Calculated properties

r2SCAN+rVV10 gives the P-4m2 AlInAs2 (100) [zincblende (110)]/Fm-3m ZrO2 (110) interface a W_sep of 1.21 J/m², a minimum distance across the interface d_min of 1.72 Å and an interfacial dipole of 2.46 eV.

r2SCAN+rVV10 predicts that the I-42d AgAlTe2 (101)/F-43m AlP (110) interface has a W_sep of 0.681 J/m², a minimum distance across the interface d_min of 2.38 Å and an interfacial dipole of -0.138 eV.

r2SCAN+rVV10 gives I4/mmm CsAuCl3(100) on P42/nmc ZrO2(001), fit 2 a W_sep of 0.476 J/m², a minimum distance across the interface d_min of 2.91 Å and an interfacial dipole of -0.658 eV.

r2SCAN+rVV10 gives Pmc21 AlInN2(100) [wurtzite (11-20)] on C2/c BiO2(100) a W_sep of 1.34 J/m², a minimum distance across the interface d_min of 1.72 Å and an interfacial dipole of 1.70 eV.

r2SCAN+rVV10 predicts that the Fm-3m Pd (100)/Pm-3m TmMg (100) interface has a W_sep of 4.63 J/m², a minimum distance across the interface d_min of 2.37 Å and a ΔΦ (Pd relative to TmMg) of 2.00 eV.

r2SCAN+rVV10 gives the Pm-3m Na3OCl (100)/P42/mnm SnO2 (100) interface, lattice match 3 a W_sep of 1.49 J/m², a minimum distance across the interface d_min of 1.98 Å and an interfacial dipole of -3.05 eV.

r2SCAN+rVV10 gives the P-43m Cu3TaSe4 (100)/F-43m BeSe (100) interface a W_sep of 0.50 J/m², a minimum distance across the interface d_min of 2.27 Å and an interfacial dipole of -1.36 eV.

r2SCAN+rVV10 predicts that the R-3m CaCN2 (01-12)/I4/mmm Ba2SnO4 (001) interface has a W_sep of 0.53 J/m², a minimum distance across the interface d_min of 2.45 Å and an interfacial dipole of 1.01 eV.

r2SCAN+rVV10 predicts that the I4/m Hf5Te4 (110)/R-3c In5Cl9 (01-12) interface (remark: this method failed a lab check: work of separation) has a W_sep of 0.84 J/m².

r2SCAN+rVV10 gives the P42/mnm TaO2 (100)/P-3m1 SiTe2 (0001) interface a W_sep of 0.58 J/m², a minimum distance across the interface d_min of 2.60 Å and a ΔΦ (TaO2 relative to SiTe2) of -0.52 eV.

r2SCAN+rVV10 predicts that the I41/amd Sn (110)/R-3m AgScO2 (0001) interface (remark: this method failed a lab check: work of separation) has a W_sep of 1.89 J/m².

r2SCAN+rVV10 gives Fm-3m SrF2(111) on Cmce LaOS(110) a W_sep of 0.480 J/m², a minimum distance across the interface d_min of 2.46 Å and an interfacial dipole of -0.0472 eV.

r2SCAN+rVV10 gives the Fm-3m Pt (111)/F-43m AlSb (110) interface, lattice match 2 (remark: this method failed a lab check: work of separation) a W_sep of 2.76 J/m².

r2SCAN+rVV10 gives Cmcm NiB(111) on C2/m CuAl(001) a W_sep of 2.82 J/m², a minimum distance across the interface d_min of 2.14 Å and a ΔΦ (NiB relative to CuAl) of 1.30 eV.

r2SCAN+rVV10 gives the I4/mmm SnF4 (001)/P31c Ge3N4 (10-10) interface a W_sep of 0.441 J/m², a minimum distance across the interface d_min of 1.71 Å and an interfacial dipole of 2.61 eV.

r2SCAN+rVV10 gives the P63mc BeO (10-10)/P63mc AlN (10-10) interface a W_sep of 1.25 J/m², a minimum distance across the interface d_min of 1.69 Å and an interfacial dipole of -0.20 eV.

r2SCAN+rVV10 predicts that the P63mc AlN (11-20)/C2/c GdNbO4 (010) interface has a W_sep of 2.56 J/m², a minimum distance across the interface d_min of 1.80 Å and an interfacial dipole of -0.255 eV.

r2SCAN+rVV10 predicts that Ru (0001) on a Sr2TiO4 (001) substrate (remark: the interface didn't stay intact; this method failed a lab check: a work of adhesion's change between two substrates) has a W_sep of 1.00 J/m², an adhesion work (no more than twice the surface energy of the metal) of 1.00 J/m² and a contact angle of 134 degrees.

r2SCAN+rVV10 gives the P-6m2 NbN (10-10)/P2/c MgWO4 (11-1) interface (remark: this method failed a lab check: work of separation) a W_sep of 0.904 J/m².

r2SCAN+rVV10 gives the Fm-3m CeO2 (111)/R-3m Bi2GeTe4 (0001) interface a W_sep of 0.30 J/m², a minimum distance across the interface d_min of 3.09 Å and an interfacial dipole of 0.09 eV.

r2SCAN+rVV10 gives the P-3m1 CaMg2N2 (0001)/I41/a ZrGeO4 (112) interface a W_sep of 2.31 J/m², a minimum distance across the interface d_min of 1.86 Å and an interfacial dipole of -2.91 eV.

r2SCAN+rVV10 gives BL PtO2 a work of separation W_sep of 0.422 J/m², an interlayer shear stiffness of 48.3 GPa/nm and a spacing between the closest atomic planes of the two layers of 2.28 Å.

r2SCAN+rVV10 gives Co (0001) on a rutile-structured TiO2 (101) substrate (remark: this method failed a lab check: a work of adhesion's change between two substrates) a W_sep of 1.35 J/m², an adhesion work (no more than twice the surface energy of the metal) of 1.35 J/m² and a contact angle of 118 degrees.

r2SCAN+rVV10 gives the F-43m ZrCoBi (110)/Fm-3m MgO (100) interface a W_sep of 0.70 J/m², a minimum distance across the interface d_min of 2.48 Å and an interfacial dipole of 1.81 eV.